crystal  symmetry  functional  result
Na2TaSbO6  #148  HSE  unit-cell volume (hexagonal axes, 30 atoms) 348.3 Å³
BaCa5Mg4  P4/mmm  r²SCAN  cell volume 356.8 Å³; number of formula units Z 1; volume per atom 35.68 Å³
MoO2  #141  r²SCAN+D3(BJ)  unit cell volume 154.5 Å³; number of atoms in the cell 12
AgIn  P-6m2  GGA-PBE  cell volume (Z = 1) 42.65 Å³
Hf2Ir2Bi  #127  GGA-PBE  conventional cell volume (10 atoms) 199.1 Å³
In2NSb  #123  GGA-PBEsol  volume of the conventional unit cell 84.61 Å³; number of formula units Z 1; volume per atom 21.15 Å³
K10Zn4Ge4SeS16  #160  HSE  unit cell volume (hexagonal axes, 105 atoms) 2889 Å³
RuNiCu  #42  GGA-PBE  cell volume V 151.0 Å³; number of atoms in the cell 12; volume per atom 12.58 Å³
Ga3AlBP5  R3m  PET-MAD-S 1.6 (machine-learned potential)  volume of the unit cell (hexagonal axes, 30 atoms) 555.9 Å³; volume per atom 18.53 Å³
Ni2GeSi  #11  PET-OMat-S (machine-learned potential)  unit cell volume 103.2 Å³; number of formula units Z 2
NbW3Mo2  #123  PET-OMat-S (machine-learned potential)  conventional cell volume (6 atoms) 98.09 Å³
MgTi4InN2  #187  PET-MAD-S 1.6 (machine-learned potential)  volume of the conventional unit cell (8 atoms) 115.9 Å³
Cd2PCl  #99  rev-vdW-DF2  unit cell volume 96.82 Å³; number of formula units Z 1; volume per atom 24.20 Å³
GaB7N7P  #44  DFT-LDA  cell volume (32 atoms) 326.6 Å³
AuC2N3  #63  r²SCAN+rVV10  volume of the unit cell 323.9 Å³; number of formula units Z 4
Y2Rh6Al3B  #187  MACE-MPA-0 (machine-learned potential)  volume of the unit cell (Z = 1) 196.0 Å³; volume per atom 16.33 Å³
Ga4N3P  #160  WC  unit cell volume (hexagonal axes) 320.7 Å³; number of formula units Z 3
Hg2Zn3Se2Te3  #160  r²SCAN  volume of the conventional unit cell (hexagonal axes) 865.1 Å³; number of formula units Z 3; volume per atom 28.84 Å³
Fr2CdH4  #139  HSE  volume of the unit cell 305.1 Å³; number of atoms in the cell 14
CeBi2O4S  #123  r²SCAN+U  unit-cell volume 129.7 Å³; number of atoms in the cell 8
half-Heusler TiIrAs  F-43m  HSE  conventional cell volume 202.6 Å³; number of atoms in the cell 12
Th2N2Se  #164  HSE  volume of the unit cell (5 atoms) 100.5 Å³
ordered CdSe0.75S0.25  #215  rev-vdW-DF2  cell volume (8 atoms) 229.5 Å³; volume per atom 28.69 Å³
MgCd2Sb6  #98  r²SCAN+rVV10  conventional cell volume (Z = 4) 1125 Å³; volume per atom 31.24 Å³
SnC  P3m1  HSE  unit cell volume 444.7 Å³; number of formula units Z 14
Li3CdIr4Rh4Al4  P-43m  SOGGA  conventional cell volume 209.2 Å³; number of atoms in the cell 16
TiNiZnIn  #216  GGA-PBEsol  unit-cell volume 236.3 Å³; number of atoms in the cell 16
TlScCdF6  #149  HSE  volume of the unit cell (9 atoms) 173.0 Å³; volume per atom 19.22 Å³
thenardite (Na2SO4)  -  r²SCAN+D4  unit cell volume 689.9 Å³; number of formula units Z 8
double perovskite Ba2ScTaO6  #225  GGA-PBE  unit cell volume (Z = 4) 571.4 Å³
Ti2P  #189  DFT-LDA  unit-cell volume (Z = 3) 125.9 Å³
Ag2CoAl3  #123  DFT-LDA  unit-cell volume (Z = 1) 83.72 Å³